- Ge0.31Si0.22Te0.3Se0.17 glass: r²SCAN+rVV10 (remark: a learned potential made the glass; this method failed its lab check; its conductivities tend to be low) AF thermal conductivity at 600 K 0.159 W/mK
- Pr3UO6Cl3 (space group P63/m), at 300 K: r2SCAN median group velocity of heat-carrying phonons along the direction of lowest thermal conductivity 1.9 km s⁻¹, median relaxation time of heat-carrying phonons along the lowest-κ direction 7.6 ps
- La3InO6 (space group Cmc21, no. 36), Pr replacing La (Pr_La), 4a site (0, 0.1, 0), most favorable growth conditions for the defect: r²SCAN with HSE06 band edges (remark: further charges may be stable) defect formation energy at mid-gap -0.03 eV
- TiMo2 (space group Cmmm): r²SCAN+SOC electronic DOS in a window of about ±0.2 eV centered on the Fermi energy 1.091 states/eV per atom